DFT results

rocksalt AgF in Fm3̄m, No. 225, electrons in the conduction band by r2SCAN + spin-orbit coupling (remark: The undoped crystal's own electrons and holes change the coefficient by 10 μV/K or more up to 10²⁰ per cm³ at 300 K, up to 10²⁰ at 600 K and up to 10²⁰ at 900 K, and the second set's often at heavier doping and lower temperature too. Those values, of which some even have their sign reversed, hang on the overlap, and on giving electrons and holes the same relaxation time. r2SCAN can close a real gap. HSE06 gives these bands a gap of 1.31 eV) -> Seebeck coefficient (1e+18 cm⁻³ doping, 300 K) 37 uV/K, Seebeck coefficient (1e+19 cm⁻³ doping, 300 K) 29 uV/K, Seebeck coefficient (1e+20 cm⁻³ doping, 300 K) -33 uV/K
B1 BaO, hole self-trapping by r²SCAN -> energy gain upon self-trapping 0.15 eV, level energy relative to the VBM (E − E_VBM) 1.07 eV, lattice distortion energy 0.92 eV
tetragonal Ga₂TiSc in P4/mmm, No. 123 by r²SCAN -> R(450 nm) 49 %, R(550 nm) 46 %, R(633 nm) 47 %, R(650 nm) 49 %
monoclinic Mn₅RbSe₈ in C2/m, No. 12 by r²SCAN -> bare plasma frequency ωpl 1.59 eV, RMS Fermi velocity 2.17 ×10⁵ m/s, product of resistivity and mean free path 48.3 ×10⁻¹⁶ Ω m², minimum unscreened plasma frequency 1.28 eV, maximum Drude plasma frequency 1.95 eV, ρλ along the most favorable axis 37.8 ×10⁻¹⁶ Ω m²
tetragonal Zn₂AuYGe in I4mm, No. 107 by PBEsol -> bulk modulus B0 101 GPa
wurtzite-stannite SnHgAg₂Se₄ by HSE06 + spin-orbit coupling -> me* (lightest direction) 0.071 m₀, largest principal electron effective mass 0.084 m₀, n-type DOS effective mass 0.069 m₀, Nc at 300 K 4.6e+17 cm⁻³, effective hole mass 0.44 m₀, hole effective mass along the lightest direction 0.19 m₀
Ba2NdBiO6 in C2/m, (11-1) surface, ending in O over NdBiO2 and, on the other side, ending in Ba2O over O by r²SCAN -> surface energy averaged over both terminations 0.94 J/m², E − E_VBM of occupied surface states 0.28 eV, depth of empty surface states below the conduction band minimum 0.86 eV, isotropic part of the mean tensile surface stress 0.8 N/m
triclinic MoErO₄Br in P1̄, No. 2 by r²SCAN -> bulk modulus B0 57 GPa
rhombohedral NiW₃Ta₂ in R3̄m, No. 166 by PBEsol -> minimum optical phonon frequency ω_min at the Γ point (imaginary modes negative) 80.48 cm^-1
orthorhombic W₂B₂C in Imm2, No. 44 by r²SCAN -> ΔEf 0.3 eV per atom
Zr2Nb2C3As in P63/mmc by r²SCAN -> shear modulus G 109 GPa, tensile modulus 279 GPa
monoclinic TaLaBa₂O₆ in C2/m, No. 12, (111) surface by r²SCAN -> surface ionization potential 5.5 eV
cubic NbAlSr₂O₆ in Fm3̄m, No. 225 by MS-B86bl -> V/N 12 Å³/atom
hexagonal Ga₃AuSr₂ in P6̄m2, No. 187 by r²SCAN -> real part of the dielectric function at 633 nm 7.0, imaginary dielectric function ε2(633 nm) 19
orthorhombic PtRb₂As₂ in Cmcm, No. 63 by r2SCAN+rVV10 -> phonon contribution to the Helmholtz free energy (T = 50 K) 18 meV atom⁻¹, phonon contribution to the Helmholtz free energy (T = 100 K) 9 meV atom⁻¹, phonon contribution to the Helmholtz free energy (T = 200 K) -22 meV atom⁻¹, phonon contribution to the Helmholtz free energy (T = 298 K) -66 meV atom⁻¹, phonon contribution to the Helmholtz free energy (T = 600 K) -243 meV atom⁻¹, phonon contribution to the Helmholtz free energy (T = 1000 K) -537 meV atom⁻¹
monoclinic ordered Sn₀.₂Ge₀.₈Se in C2/m, No. 12 by r²SCAN -> total solar absorptance of an opaque surface 35 %, daylight transmission at 10 nm thickness 6 %, bandwidth of hyperbolic dispersion 0.00 eV, mean imaginary part of the interband dielectric function from 800 to 2500 nm 25
tetragonal NbRbO₃ in P4mm, No. 99, Tb substitutional on Rb (Tb_Rb), at the chemical potential limit most favorable to the defect by r2SCAN with HSE06 band edges (remark: further charges may be stable) -> defect formation energy at mid-gap -2.24 eV
tetragonal Cu₂SrO₂ in I4₁/amd, No. 141, under uniaxial strain of +1% in the [001] direction by r2SCAN+D4 -> minimum optical phonon frequency ω_min at the Γ point (imaginary modes negative) 56.08 cm^-1, direction-averaged optical dielectric constant 5.587, directionally averaged long-wavelength refractive index 2.364, extraordinary minus ordinary refractive index -0.084
hexagonal ZnMg₁₄Si in P6̄m2, No. 187 by r²SCAN -> average QTAIM charge of Zn -2.38 e, average QTAIM charge of Si -3.24 e
hexagonal Bi₃CuPr₅ in P6₃/mcm, No. 193 by r2SCAN+rVV10 -> principal EFG component Vzz at the Cu site -1.87 ×10²¹ V/m², asymmetry parameter of the electric field gradient at Cu 0.00, Cu quadrupolar coupling constant CQ (absolute value) 9.97 MHz, highest nuclear quadrupole resonance frequency of copper 4.98 MHz, principal EFG component Vzz at the Bi site -10.5 ×10²¹ V/m², asymmetry parameter of the electric field gradient at Bi 0.93
zinc-blende GaAs in F-43m, Mg on Ga's site, in the growth that favours it most by r2SCAN with HSE06 band edges -> defect formation energy at mid-gap 0.39 eV
rhombohedral Ga₂MnBa₂O₆ in R3̄m, No. 166 by PBEsol+DMFT -> max. long-lived d moment (PM state) 3.140 Bohr magnetons, instantaneous d-shell moment (maximum over sites) 3.331 Bohr magnetons
orthorhombic BiYbLi in Pnma, No. 62, electrons in the conduction band by r2SCAN + spin-orbit coupling (remark: The undoped crystal's own electrons and holes change the coefficient by 10 μV/K or more up to 10²⁰ per cm³ at 300 K, up to 10²¹ at 600 K and up to 10²¹ at 900 K, and the second set's often at heavier doping and lower temperature too. Those values hang on the overlap, and on giving electrons and holes the same relaxation time. r2SCAN can close a real gap) -> Seebeck coefficient (1e+18 cm⁻³ doping, 300 K) -71 uV/K, Seebeck coefficient (1e+19 cm⁻³ doping, 300 K) -71 uV/K, Seebeck coefficient (1e+20 cm⁻³ doping, 300 K) -70 uV/K, Seebeck coefficient (1e+21 cm⁻³ doping, 300 K) -47 uV/K
Nb2NiRuSn2 in I-42d, at 300 K by r²SCAN -> grain-interior phonon thermal conductivity parallel to a at 100 nm grain size 7.7 W/(m·K), lattice contribution to the thermal conductivity along b within one grain of size 100 nm 7.7 W/(m·K), c-axis lattice thermal conductivity of a single 100 nm grain 6.8 W/(m·K)
monoclinic AuLi₅O₄ in C2/m, No. 12 by r²SCAN -> n-type DOS effective mass 1.7 m₀, Nc at 300 K 5.5e+19 cm⁻³, CB1–CB2 separation 2.57 eV, effective hole mass 2.8 m₀, mdh* 3.0 m₀, effective density of states in the valence band at 300 K 1.3e+20 cm⁻³
trigonal Hf₂CN₄ in P3̄m1, No. 164, N vacancy (V_N), 2d site at (1/3, 2/3, 0.61) by r2SCAN with HSE06 band edges (remark: further charges may be stable) -> E(0/−) - E_VBM 3.17 eV, E_CBM - E(0/−) 0.38 eV, E(−/2−) - E_VBM 3.48 eV, E_CBM - E(−/2−) 0.07 eV, E(2−/3−) - E_VBM 3.50 eV, E_CBM - E(2−/3−) 0.05 eV
monoclinic C₁₄H₁₆FeN₂O₆ in P2₁/c, No. 14 by HSE06 -> calculated band gap energy Eg of the free-standing monolayer 2.76 eV
Zr2GaGe3 in Amm2 by r²SCAN -> mean imaginary part of the interband dielectric function from 800 to 2500 nm 28
hexagonal Hf₆Si₂P in P6̄2m, No. 189 by r²SCAN -> DOS at the Fermi level 0.22 per eV per atom
orthorhombic Au₃LaCa in Cmcm, No. 63 by r²SCAN -> ΔEf -0.9 eV per atom
cubic RhRb₂Cl₆ in Fm3̄m, No. 225 by r2SCAN+rVV10 -> average QTAIM charge of Rb 0.87 e, average QTAIM charge of Rh 1.15 e, average QTAIM charge of Cl -0.48 e
monoclinic IrNi₅Te₁₂ in C2/m, No. 12 by r2SCAN+rVV10 -> DOS at the Fermi level 0.46 per eV per atom